DFT results

Q: What does DFT (r2SCAN) give for cubic FeRuRhSn (F-43m, No. 216)?
A: The unit-cell volume is 238.6 Å³, the number of atoms in the cell is 16 and the volume per atom is 14.91 Å³.

Q: What does DFT (r2SCAN) give for orthorhombic MoS3 (molybdenum trisulphide) (Imma, No. 74)?
A: The unit cell volume is 309.0 Å³, the number of atoms in the cell is 16 and the volume per atom is 19.31 Å³.

Task: estimate the PET-OMAD-S (machine-learned potential) result for Ag3SbS2Te2 (C2).
Answer: conventional cell volume (Z = 2) 434.1 Å³

Task: estimate the DFT (PBEsol) result for cubic Cd3ZnS4 (P-43m, No. 215).
Answer: volume of the unit cell 186.3 Å³, number of formula units Z 1 and volume per atom 23.29 Å³